DFT results

Compound, Symmetry, Theory, Remark, Result
monoclinic N2Se3O2, No. 15, HSE06+D3(BJ), -, unit cell volume 502.8 Å³; number of atoms in the cell 28
Sc3Hf2TaPt6, Cmmm, PBEsol, -, unit cell volume (Z = 2) 416.7 Å³
triclinic C18H15N5O, No. 2, r2SCAN+rVV10, -, unit cell volume (Z = 2) 737.1 Å³
tetragonal CrNi6Si, No. 123, MS0, doubtful, unit cell volume 84.61 Å³; number of formula units Z 1; volume per atom 10.58 Å³